Computed values

Crystal, Space group, Method, D_calc [g/cc]
V(BF4)F, C2/c, r2SCAN+U, 2.83